We ran r2SCAN meta-GGA on PaBa3O6 (space group R-3, No. 148) and found that its resistivity times mean free path along worst axis is 177 ×10⁻¹⁶ Ω m² and its spin polarisation of current is -100 %.
When SrMg3In4 (space group P4/mmm) is calculated with r2SCAN meta-GGA, the resistivity times mean free path along worst axis is 13.8 ×10⁻¹⁶ Ω m².
When Zr4SiSb7 (space group Pm, No. 6) is calculated with r2SCAN meta-GGA, the resistivity times mean free path along worst axis is 178 ×10⁻¹⁶ Ω m².
We ran r²SCAN+rVV10 on Pt3Te8 (space group R-3, No. 148) and found that its resistivity times mean free path along worst axis is 22.5 ×10⁻¹⁶ Ω m².
When Ti3HfSb2As2 (space group P3m1, No. 156) is calculated with r2SCAN meta-GGA, the resistivity times mean free path along worst axis is 49.2 ×10⁻¹⁶ Ω m².
When Sn4CoMn (space group I422, No. 97) is calculated with r2SCAN meta-GGA, the resistivity times mean free path along worst axis is 54.4 ×10⁻¹⁶ Ω m².
When Bi2La2Sr (space group P4/mbm, No. 127) is calculated with r²SCAN+rVV10, the resistivity times mean free path along worst axis is 112 ×10⁻¹⁶ Ω m².
When IrCoSrP2 (space group I-4m2, No. 119) is calculated with r2SCAN meta-GGA, the resistivity times mean free path along worst axis is 15.4 ×10⁻¹⁶ Ω m².
When RhRu3Hf4 (space group I4/mmm, No. 139) is calculated with r2SCAN meta-GGA, the resistivity times mean free path along worst axis is 20.9 ×10⁻¹⁶ Ω m².
We ran r2SCAN meta-GGA on RhSr2 (space group Pnma, No. 62) and found that its resistivity times mean free path along worst axis is 38.2 ×10⁻¹⁶ Ω m².
When Cr3V3Si2 (space group R32, No. 155) is calculated with r2SCAN meta-GGA, the resistivity times mean free path along worst axis is 17.5 ×10⁻¹⁶ Ω m².
When LaSc4Au5 (space group P4/mmm) is calculated with r2SCAN meta-GGA, the resistivity times mean free path along worst axis is 42.0 ×10⁻¹⁶ Ω m².
When Y3Ni2 (space group Cmmm) is calculated with r2SCAN meta-GGA, the resistivity times mean free path along worst axis is 25.8 ×10⁻¹⁶ Ω m² and the spin polarisation of current is -22 %.
When InZnSc (space group P6_3mc, No. 186) is calculated with r2SCAN meta-GGA, the resistivity times mean free path along worst axis is 87.5 ×10⁻¹⁶ Ω m².
When FeMnCaSi2 (space group I-4m2, No. 119) is calculated with r2SCAN meta-GGA, the resistivity times mean free path along worst axis is 37.8 ×10⁻¹⁶ Ω m².
When Zn3Ir (space group Pmmn, No. 59) is calculated with r2SCAN meta-GGA, the resistivity times mean free path along worst axis is 18.3 ×10⁻¹⁶ Ω m².
We ran r2SCAN meta-GGA on VTi2Si6 (space group C222, No. 21) and found that its resistivity times mean free path along worst axis is 21.9 ×10⁻¹⁶ Ω m².
When Ru2Yb (space group P6_3/mmc, No. 194) is calculated with r2SCAN meta-GGA, the resistivity times mean free path along worst axis is 12.8 ×10⁻¹⁶ Ω m² and the spin polarisation of current is 42 %.
When CoHf2B2 (space group Cmmm, No. 65) is calculated with r2SCAN meta-GGA, the resistivity times mean free path along worst axis is 23.9 ×10⁻¹⁶ Ω m² and the spin polarisation of current is 40 %.
We ran r2SCAN meta-GGA on Rh4Y3As4 (space group Immm, No. 71) and found that its resistivity times mean free path along worst axis is 42.9 ×10⁻¹⁶ Ω m².
When NiLuGe2 (space group Cmcm, No. 63) is calculated with r2SCAN meta-GGA, the resistivity times mean free path along worst axis is 24.5 ×10⁻¹⁶ Ω m².
When Sn2Pt4Ba (space group I4/mcm, No. 140) is calculated with r2SCAN meta-GGA, the resistivity times mean free path along worst axis is 23.7 ×10⁻¹⁶ Ω m².
We ran r2SCAN meta-GGA on In4ZnY5 (space group P4/mmm, No. 123) and found that its resistivity times mean free path along worst axis is 74.0 ×10⁻¹⁶ Ω m².
When FeW2Ta3 (space group P4/mmm, No. 123) is calculated with r2SCAN meta-GGA, the resistivity times mean free path along worst axis is 19.4 ×10⁻¹⁶ Ω m².